[r²SCAN+rVV10] orthorhombic BeO2H2(001) on a tetragonal AgLaOS(001) substrate: interface dipole potential step ΔV = -0.519 eV